Calculated properties

According to r2SCAN, YSr2SbO6 (space group R-3) has a mean on-site interatomic force constant (IFC) for Sr of 97 N/m, a mean on-site interatomic force constant (IFC) for Y of 282 N/m, a mean on-site interatomic force constant (IFC) for Sb of 606 N/m and a mean on-site interatomic force constant (IFC) for O of 186 N/m.
According to r2SCAN, Na4ScSbO6 (space group C2) has a mean on-site interatomic force constant (IFC) for Na of 74 N/m, a mean on-site interatomic force constant (IFC) for Sc of 256 N/m, a mean on-site interatomic force constant (IFC) for Sb of 560 N/m and a mean on-site interatomic force constant (IFC) for O of 184 N/m.
According to r2SCAN+rVV10, tetragonal BiOBr (space group P4/nmm) has a mean on-site interatomic force constant (IFC) for Bi of 150 N/m, a mean on-site interatomic force constant (IFC) for O of 139 N/m and a mean on-site interatomic force constant (IFC) for Br of 52 N/m.
At the r2SCAN level, Mg30CdZnO32 (space group P4/mmm) shows a mean on-site interatomic force constant (IFC) for Mg of 187 N/m, a mean on-site interatomic force constant (IFC) for Cd of 246 N/m, a mean on-site interatomic force constant (IFC) for Zn of 172 N/m and a mean on-site interatomic force constant (IFC) for O of 195 N/m.
At the r2SCAN level, KGdPdO3 (space group C2/m) shows a mean on-site interatomic force constant (IFC) for K of 48 N/m, a mean on-site interatomic force constant (IFC) for Gd of 189 N/m, a mean on-site interatomic force constant (IFC) for Pd of 348 N/m and a mean on-site interatomic force constant (IFC) for O of 164 N/m.
At the r2SCAN+U level, Mn3FeO8 (space group P63mc) shows a mean on-site interatomic force constant (IFC) for Mn of 447 N/m, a mean on-site interatomic force constant (IFC) for Fe of 304 N/m and a mean on-site interatomic force constant (IFC) for O of 234 N/m.
At the r2SCAN level, Co3Al3Si (space group R-3m) shows a mean on-site interatomic force constant (IFC) for Co of 180 N/m, a mean on-site interatomic force constant (IFC) for Al of 165 N/m and a mean on-site interatomic force constant (IFC) for Si of 132 N/m.
At the r2SCAN+U level, MnVSbO6 (space group Pbcn) shows a mean on-site interatomic force constant (IFC) for Mn of 133 N/m, a mean on-site interatomic force constant (IFC) for V of 592 N/m, a mean on-site interatomic force constant (IFC) for Sb of 557 N/m and a mean on-site interatomic force constant (IFC) for O of 239 N/m.
At the r2SCAN level, RbCs2F3 (space group I4/mmm) shows a mean on-site interatomic force constant (IFC) for Cs of 39 N/m, a mean on-site interatomic force constant (IFC) for Rb of 31 N/m and a mean on-site interatomic force constant (IFC) for F of 29 N/m.
At the r2SCAN level, Mg3B7O13Br (space group F-43c) shows a mean on-site interatomic force constant (IFC) for Mg of 147 N/m, a mean on-site interatomic force constant (IFC) for B of 541 N/m, a mean on-site interatomic force constant (IFC) for O of 431 N/m and a mean on-site interatomic force constant (IFC) for Br of 43 N/m.